Computed values

| Crystal | Space group | Case | Functional | Remark | Result | expt. |
|---|---|---|---|---|---|---|
| Sr2Pt4PdGa3 | P-4m2, tetragonal | zinc atom occupying a gallium lattice site (8-fold site), sublattice concentration 1/12 | DFT-PBEsol | - | density of states within about 0.4 eV of the Fermi level 0.402 states/eV per atom | - |
| LaHfNbO5 | P2_1, monoclinic | - | r2SCAN+rVV10 | - | net moment 0.00 μB/atom | - |
| Ca2AgCuF8 | P-1, triclinic | - | r2SCAN+U | - | site moments (Ag) 0.58 μB; site moments (Cu) -0.79 μB | - |
| SnSe2 | Pnma, orthorhombic | - | r2SCAN+rVV10 | - | bulk modulus 37 GPa | - |
| ferroelectric orthorhombic HfO2 | - | silicon atom occupying a hafnium lattice site adjacent to a tantalum atom occupying a hafnium lattice site | DFT-r2SCAN | - | metastable transition level above valence band (+1/0) 4.03 eV; metastable transition level above valence band (0/-1) 4.05 eV; metastable transition level above valence band (-2/-3) 4.68 eV | - |
| BaGa2Al4(110) surface | Cmmm, orthorhombic | thickness t = 8.6 Å | DFT-PBEsol | doubtful | density of states within about 0.2 eV of the Fermi level 0.380 states/eV per atom | - |
| Ag3PdF8 | R-3m, rhombohedral | - | DFT-r2SCAN | - | magnetisation 0.071 T; spin polarisation at Fermi level -100 % | - |
| benitoite-type BaZrSi3O9 | - | - | DFT-r2SCAN | - | distance to the next valence band 0.10 eV | - |
| KLiBe2P2 | P-3m1 | - | DFT-PBEsol | doubtful | hole mass (harmonic mean over directions) 0.439 m_e | - |
| Fr2RbGaF6 | Fm-3m, cubic | - | DFT-r2SCAN | - | mean electron mass 0.40 m_e | - |
| CdCl2-type CdBr2 | - | hole transport | HSE06 + SOC | - | Seebeck coefficient at 900 K (doping 1e+18 per cm³) 848 μV/K; Seebeck coefficient at 900 K (doping 1e+19 per cm³) 650 μV/K; Seebeck coefficient at 900 K (doping 1e+20 per cm³) 452 μV/K; Seebeck coefficient at 900 K (doping 1e+21 per cm³) 254 μV/K | - |
| black P | Cmce, orthorhombic | - | r2SCAN+rVV10 | - | highest mode slope 3.2 cm-1/GPa; highest mode Gruneisen parameter 0.16; least Gruneisen parameter of modes from 50 cm-1 -1.7; bulk modulus 25 GPa | bulk modulus 30.4 GPa (black, 298 K, isothermal) |
| Ti9C4O2 | P-3c1, trigonal | - | DFT-r2SCAN | - | mean Bader charge (Ti) 1.31 e; mean Bader charge (C) -2.20 e; mean Bader charge (O) -1.49 e | - |
| LuNbO4 | P2/c, monoclinic | interstitial hydrogen atom, defect formation energy minimized over growth conditions | r2SCAN with HSE06 band edges | - | formation energy with Fermi level in mid gap 0.69 eV | - |
| PrOI(001) on top of GaAs(100) | - | - | r2SCAN+rVV10 with HSE06 band edges | 4f levels left out | valence offset (film less substrate) -2.22 eV; conduction offset (film less substrate) 0.794 eV | - |
| C9H12INO3 | P2_1, monoclinic | - | r2SCAN+rVV10 | - | electrons per atom (filled shells, C 2p) 2.7; band centre from the valence band top (filled shells, C 2p) -4.80 eV; electrons per atom (filled shells, H 1s) 0.6; band centre from the valence band top (filled shells, H 1s) -6.15 eV; electrons per atom (filled shells, O 2p) 4.8; band centre from the valence band top (filled shells, O 2p) -3.59 eV | - |
| Hg2Cd2ZnSe5 | I-4m2, tetragonal | - | r2SCAN + SOC | - | valence split off energy 0.27 eV; valence spin splitting 0.00 meV; valence spin splitting coefficient α 0.22 eV Å; conduction spin splitting 0.00 meV; conduction spin splitting coefficient α 0.05 eV Å | - |
| Pt2AlSi | P21/m | - | DFT-r2SCAN | - | field gradient Vzz (Al) 0.92 ×10²¹ V/m²; field gradient's asymmetry (Al) 0.84; quadrupole coupling size (Al) 3.25 MHz; highest NQR line (Al) 0.881 MHz; field gradient Vzz (Si) 2.34 ×10²¹ V/m²; field gradient's asymmetry (Si) 0.89 | - |
| C11b Zr2Cu | - | - | DFT-r2SCAN | - | elastic constant (C11) 186 GPa; elastic constant (C12) 65.3 GPa; elastic constant (C13) 92.5 GPa; elastic constant (C33) 155 GPa; elastic constant (C44) 64.2 GPa; elastic constant (C66) 32.8 GPa | - |
| YAgSe2 | C2/m, monoclinic | - | DFT-r2SCAN | - | mean distance from the Se site to its 5 nearest neighbours 2.804 Å | - |
| MgIn2O4 | Cmcm | - | DFT-PBEsol | - | lowest optical phonon at the zone centre (negative if imaginary) -80.50 cm⁻¹; mean electronic relative permittivity 4.779; long-wavelength refractive index (mean over directions) 2.186 | - |
| Nb2Rh2InSb | I-42d, tetragonal | - | DFT-r2SCAN | - | bulk modulus 167 GPa | - |
| AcRu2B2 | Fddd | - | DFT-r2SCAN | - | mean Bader charge (Ac) 1.71 e; mean Bader charge (Ru) -0.48 e; mean Bader charge (B) -0.38 e | - |
| Sr3Pd2Si4 | C2/m | - | DFT-r2SCAN | - | shear modulus 39.5 GPa; Young's modulus 99.8 GPa; Poisson ratio 0.26; density 4.64 g/cm³; hydrostatic bulk modulus 68.2 GPa; universal anisotropy index 0.39 | - |